Computed values

[r²SCAN] Pt3Ni3GeSi2 (I-4m2): unit cell volume (Z = 2) = 258.2 Å³
[HSEsol] Cd7Al8SnSb8Te8 (P1): unit cell volume = 1002 Å³, number of atoms in the cell = 32
[SevenNet-0 (machine-learned potential)] ScMnIr4 (F-43m) (remark: not the ground state): unit cell volume = 401.1 Å³, number of formula units Z = 4, volume per atom = 16.71 Å³
[PBEsol] Co (Fm-3m): unit cell volume (4 atoms) = 41.50 Å³, volume per atom = 10.38 Å³
[PET-MAD-S 1.6 (machine-learned potential)] MgZnO2 (P-4m2): unit cell volume = 47.25 Å³, number of atoms in the cell = 4
[MACE-MPA-0 (machine-learned potential)] YNi2In (R-3m): unit cell volume (hexagonal axes, Z = 3) = 217.4 Å³
[r2SCAN+U] Li5Ni2Fe5O12 (C2): unit cell volume = 431.5 Å³, number of atoms in the cell = 48
[MACE-MPA-0 (machine-learned potential)] GaAlGeO5 (Pc): unit cell volume (Z = 4) = 392.7 Å³
[r²SCAN] In2GaPAs2 (Imm2): unit cell volume = 306.2 Å³, number of formula units Z = 2
[r²SCAN] La12Cu5Sn (Immm): unit cell volume = 1075 Å³, number of atoms in the cell = 36, volume per atom = 29.87 Å³
[PET-OMat-S (machine-learned potential)] PdNiGeSi (Pmc21): unit cell volume (Z = 2) = 114.9 Å³
[HSE06] rutile-type zirconia: unit cell volume = 76.63 Å³, number of formula units Z = 2
[r²SCAN] MgWNi14 (P4/mmm): unit cell volume = 177.0 Å³, number of atoms in the cell = 16
[r2SCAN+rVV10] BP (boron phosphide) (P63/mmc): unit cell volume = 64.79 Å³, number of atoms in the cell = 4
[PET-OMAD-S (machine-learned potential)] orthorhombic perovskite scandium aluminate: unit cell volume (20 atoms) = 185.3 Å³, volume per atom = 9.265 Å³
[BEEF-vdW] Ge3Si3C2 (R3m): unit cell volume (hexagonal axes) = 395.1 Å³, number of formula units Z = 3
[r2SCAN+rVV10] ZnMoF6 (C2/m): unit cell volume = 202.5 Å³, number of atoms in the cell = 16, volume per atom = 12.66 Å³
[SevenNet-l3i5 (machine-learned potential)] In4P3As (Amm2): unit cell volume = 435.1 Å³, number of formula units Z = 2, volume per atom = 27.19 Å³
[MACE-MPA-0 (machine-learned potential)] alpha-manganese dioxide (remark: not the ground state): unit cell volume (Z = 8) = 289.7 Å³
[PBE] TaWCN (P3m1): unit cell volume = 43.36 Å³, number of formula units Z = 1
[MACE-MPA-0+D3(BJ) (machine-learned potential)] CuH2OCl (Pmma): unit cell volume (10 atoms) = 113.2 Å³, volume per atom = 11.32 Å³
[SevenNet-l3i5 (machine-learned potential)] VFeCoAl (F-43m): unit cell volume (Z = 4) = 188.8 Å³
[r²SCAN] Ba(SCN)Cl (P21/m): unit cell volume (10 atoms) = 235.5 Å³
[r²SCAN] Y2Pd3Ga5 (Cmc21): unit cell volume = 717.6 Å³, number of formula units Z = 4